## ordered BeZnTe0.5S1.5 [Cm]
GGA-PBEsol results
volume of the conventional unit cell: 294.5 Å³
number of atoms in the cell: 16

## Al3Ga5P8 [Amm2]
r²SCAN results
conventional cell volume: 651.1 Å³
number of formula units Z: 2

## Co3Fe [C2/m]
GGA-PBEsol results
cell volume: 84.65 Å³
number of formula units Z: 2

## Al7Ba2Sn [P-4m2]
r2SCAN+SOC results
cell volume (10 atoms): 245.8 Å³
volume per atom: 24.58 Å³

## CeCl8CsSn2 [P-1]
r2SCAN+U results
unit cell volume: 413.6 Å³
number of formula units Z: 1
volume per atom: 34.47 Å³

## CGe2Si3 [P3m1]
PET-OMat-S (machine-learned potential) results
volume of the conventional unit cell (Z = 1): 106.4 Å³
volume per atom: 17.73 Å³

## Au2O [Pn-3m]
r²SCAN results
volume of the conventional unit cell: 105.7 Å³
number of atoms in the cell: 6

## Ba2FO3Sc [P4/nmm]
HSEsol results
cell volume V (14 atoms): 226.7 Å³
volume per atom: 16.19 Å³

## InSn2Sr2 [P4/mnc]
r²SCAN results
unit cell volume (20 atoms): 645.4 Å³

## AlF4Rb [P4/mbm]
r²SCAN results
cell volume V: 164.2 Å³
number of atoms in the cell: 12

## N5VW4 [P-6m2]
GGA-PBEsol results
volume of the unit cell: 97.42 Å³
number of formula units Z: 1

## β-AlCo
r²SCAN results
volume of the conventional unit cell (2 atoms): 22.50 Å³
volume per atom: 11.25 Å³

## LiNbO3 [P-3]
HSE06 results
cell volume V (Z = 2): 115.7 Å³

## Ir3RhSn2 [Pmn21]
PET-MAD-S 1.6 (machine-learned potential) results
unit cell volume: 190.2 Å³
number of formula units Z: 2

## GeLi2O3 [Cmc21]
r2SCAN+rVV10 results
unit-cell volume (24 atoms): 250.3 Å³

## Cr3O8Re [Cmmm]
r²SCAN results
volume of the conventional unit cell (24 atoms): 240.5 Å³
volume per atom: 10.02 Å³

## N5NbZr4 [R-3m]
LDA results
conventional cell volume (hexagonal axes, 30 atoms): 341.5 Å³

## KV8O20 [Pmm2]
r2SCAN+U results
unit-cell volume: 391.5 Å³
number of atoms in the cell: 29
volume per atom: 13.50 Å³

## Pt2Sb2Y [I4/mmm]
GGA-PBE results
cell volume: 232.4 Å³
number of formula units Z: 2
volume per atom: 23.24 Å³

## ordered In0.5Ga0.5P0.5Sb0.5 [P3m1]
PET-MAD-S 1.6 (machine-learned potential) results
cell volume (4 atoms): 109.5 Å³

## Pb2HfTiO6 [Pmm2]
SevenNet-0 (machine-learned potential) results
unit cell volume: 139.7 Å³
number of formula units Z: 1

## CuS2Y [Pnma]
r²SCAN results
conventional cell volume: 331.7 Å³
number of atoms in the cell: 16

## Mo2NRe2 [R-3m]
r2SCAN+rVV10 results
conventional cell volume (hexagonal axes, 15 atoms): 194.8 Å³

## Cu3In4 [I4/mmm]
r²SCAN results
cell volume V (Z = 2): 268.8 Å³
volume per atom: 19.20 Å³